DFT results

With r²SCAN+rVV10 with HSE06 band edges, we obtain for the 4H SiC(11-20)/hexagonal AlN(11-20) heterojunction a valence offset (film less substrate) of 2.00 eV and a conduction offset (film less substrate) of -0.502 eV. With r²SCAN+rVV10 with HSE06 band edges, we obtain for the hexagonal BN(0001)/orthorhombic InGaN$_{2}$(010) [wurtzite (10-10)] heterojunction a valence offset (film less substrate) of -0.50 eV and a conduction offset (film less substrate) of 3.43 eV. With r²SCAN+rVV10 with HSE06 band edges, we obtain for the orthorhombic KAuO$_{2}$(001)/rhombohedral CdCN$_{2}$(11-20) heterojunction a valence offset (film less substrate) of 0.08 eV and a conduction offset (film less substrate) of -0.62 eV. Calculations on the cubic Na$_{2}$S(111)/hexagonal PbI$_{2}$(0001) heterojunction with r²SCAN+rVV10 with HSE06 band edges yield a valence offset (film less substrate) of 1.56 eV and a conduction offset (film less substrate) of 2.94 eV. Calculations on P63mc GaN(11-20) on P3121 GeO2(10-10) with r²SCAN+rVV10 with HSE06 band edges yield a valence offset (film less substrate) of 1.64 eV and a conduction offset (film less substrate) of -0.59 eV. Calculations on the antifluorite Na$_{2}$O(111)/hexagonal MoTe$_{2}$(0001) heterojunction with r²SCAN+rVV10 with HSE06 band edges yield a valence offset (film less substrate) of -0.111 eV and a conduction offset (film less substrate) of 2.27 eV. Calculations on the cubic InSb(100)/tetragonal BaTiO$_{3}$(100) heterojunction, fit 2 with r²SCAN+rVV10 with HSE06 band edges yield a valence offset (film less substrate) of 3.46 eV and a conduction offset (film less substrate) of 0.269 eV. Calculations on the monoclinic ScTaO$_{4}$(110)/cubic LiCl(100) heterojunction with r²SCAN+rVV10 with HSE06 band edges yield a valence offset (film less substrate) of -0.869 eV and a conduction offset (film less substrate) of -2.97 eV. Calculations on the hexagonal MoSe$_{2}$(0001)/rhombohedral MgPdF$_{6}$(0001) heterojunction with r²SCAN+rVV10 with HSE06 band edges yield a valence offset (film less substrate) of 3.70 eV and a conduction offset (film less substrate) of 0.860 eV. Calculations on the orthorhombic PdP$_{2}$O$_{6}$(210)/cubic Ge(100) heterojunction with r²SCAN+rVV10 with HSE06 band edges yield a valence offset (film less substrate) of -1.81 eV and a conduction offset (film less substrate) of 1.47 eV. With r²SCAN+rVV10 with HSE06 band edges, we obtain for the monoclinic ScTaO$_{4}$(110)/cubic Dy$_{2}$O$_{3}$(110) heterojunction (remark: 4f levels left out) a valence offset (film less substrate) of -0.20 eV and a conduction offset (film less substrate) of 0.10 eV. Calculations on F-43m InAs(110) on P63/mmc SrIn2P2(10-10) with r²SCAN+rVV10 with HSE06 band edges yield a valence offset (film less substrate) of -0.96 eV and a conduction offset (film less substrate) of -1.67 eV.